| formula | symmetry | theory | result |
|---|---|---|---|
| trigonal CeLaO₂Se | P3m1, trigonal | DFT (r2SCAN) | unit-cell volume 101.9 Å³; number of formula units Z 1 |
| monoclinic BSeF | C2/m, monoclinic | r2SCAN+rVV10 | unit-cell volume (12 atoms) 195.2 Å³ |
| K3Na4Si3(BF4)F18 | Imm2 | DFT (r2SCAN) | unit-cell volume 854.7 Å³; number of formula units Z 2 |
| orthorhombic BiAgCa | Pnma, orthorhombic | r2SCAN+rVV10 | unit-cell volume 313.6 Å³; number of atoms in the cell 12 |
| monoclinic C₄H₆Se | C2/c, monoclinic | r2SCAN+D3(BJ) | unit-cell volume (132 atoms) 1440 Å³; volume per atom 10.91 Å³ |
| tetragonal Ni₃MnY₂As₄ | P-4m2, tetragonal | DFT (r2SCAN) | unit-cell volume (10 atoms) 165.0 Å³ |
| YbYHf2Si8C3N11 | P1 | DFT (r2SCAN) | unit-cell volume (26 atoms) 292.5 Å³; volume per atom 11.25 Å³ |
| monoclinic V₅S₈ (pentavanadium octasulfide) | C2/m, monoclinic | r2SCAN+rVV10 | unit-cell volume 444.1 Å³; number of formula units Z 2 |
| trigonal Al₃CuLu₂ | P3m1, trigonal | DFT (PBEsol) | unit-cell volume 112.9 Å³; number of atoms in the cell 6 |
| hexagonal V₃Ti₂CN₄ | P-6m2, hexagonal | PET-OMat-S (machine-learned potential) | unit-cell volume (Z = 1) 92.04 Å³; volume per atom 9.204 Å³ |
| RbK3Cu4O4 | Imm2 | hybrid DFT (HSE06) | unit-cell volume 544.1 Å³; number of formula units Z 2; volume per atom 22.67 Å³ |
| trigonal ordered Ga₀.₅Al₀.₅P | P3m1, trigonal | PET-MAD-S 1.6 (machine-learned potential) | unit-cell volume 244.5 Å³; number of atoms in the cell 12 |
| monoclinic TaBiS₄ | P2/m, monoclinic | BEEF-vdW | unit-cell volume 155.0 Å³; number of formula units Z 1; volume per atom 25.84 Å³ |
| tetragonal Ag₂RaGeS₄ | I-42m, tetragonal | DFT (r2SCAN) | unit-cell volume (Z = 2) 391.5 Å³ |
| trigonal Ta₅Se₈ | P-3m1, trigonal | optB86b-vdW | unit-cell volume 270.8 Å³; number of formula units Z 1 |
| tetragonal Ga₂NP | P-4m2, tetragonal | DFT (PBEsol) | unit-cell volume 122.2 Å³; number of atoms in the cell 8; volume per atom 15.27 Å³ |
| tetragonal Al₄GaN₅ | I4/m, tetragonal | SevenNet-l3i5 (machine-learned potential) | unit-cell volume 173.0 Å³; number of formula units Z 2 |
| Zr4C2NH | R-3m | r2SCAN+rVV10 | unit-cell volume (hexagonal axes) 301.9 Å³; number of atoms in the cell 24 |
| LiS | I4/mmm | DFT (LDA) | unit-cell volume (8 atoms) 160.3 Å³ |
| cubic AlCoRuHf | F-43m, cubic | hybrid DFT (HSE06) | unit-cell volume (Z = 4) 227.5 Å³ |
| tetragonal Nb₆VTi | P4/mmm, tetragonal | r2SCAN+SOC | unit-cell volume 138.6 Å³; number of atoms in the cell 8; volume per atom 17.33 Å³ |
| Ti6SiC4 | P63/mmc | DFT (r2SCAN) | unit-cell volume 264.4 Å³; number of atoms in the cell 22 |
| rhombohedral Ga₂Cd₂O₅ | R3m, rhombohedral | DFT (r2SCAN) | unit-cell volume (hexagonal axes, 27 atoms) 338.0 Å³ |
| trigonal Ca₂RaO₃ | P-3m1, trigonal | DFT (r2SCAN) | unit-cell volume (Z = 1) 99.96 Å³ |